According to r²SCAN+U, Co1 Nd2 O14 S2 Te2 (P-1, No. 2) has a magnetic moment at the cobalt sites with 4f moments omitted of 2.62 Bohr magnetons.